Compound  Symmetry  System  Functional  Remark  Surface energy [J/m²]
HgZn₁₅Si₈O₄₀ (111) surface  P1  -  r²SCAN  may be polar  1.04
low-temperature tetragonal La₂NiO₄ (001) surface  -  -  r²SCAN  -  1.14
Hf2Te3  R-3  (11-20) surface, 10.3 Å film  r2SCAN+SOC  doubtful: it includes the strain energy of another functional's geometry  0.58
La₂AgP₂O (110) surface  C2/m  film thickness 8.0 Å  r2SCAN+D3(BJ)  -  1.33
TiTaGe  I4/mmm  (001) surface, 14.1 Å film  r²SCAN  -  1.51
NiSbTe (001) surface  P2₁3  film thickness 9.4 Å  HSE  doubtful: it includes the strain energy of another functional's geometry  0.40
CaMgPt₂P₂ (111̄) surface  P3̄m1  -  r²SCAN  -  0.88
SrPtSi  P213  (520) surface  r2SCAN+rVV10  -  1.37
Zr3PS4  R-3m  (0001) surface  r²SCAN  -  0.04
Ti5VC4  C2/m  (001) surface  r²SCAN  -  2.33
Hf2GaSi  P21/m  (012) surface  r²SCAN  -  1.75
Heusler Pd2HfAl  Fm-3m  (111) surface, ending in half a plane of Al over Pd  r²SCAN  -  1.73